Calculated properties

compound  space group  method  result
Sc3Pt4Sn2  P-62m  r2SCAN  volume of the unit cell (Z = 1) 173.2 Å³
B2 ScAg  Pm-3m  r2SCAN  unit cell volume 39.89 Å³; number of atoms in the cell 2
TaW4  C2/m, No. 12  EAM (force field)  unit cell volume (10 atoms) 162.1 Å³; volume per atom 16.21 Å³
HgHCl  P1, No. 1  rVV10  volume of the unit cell (Z = 2) 138.5 Å³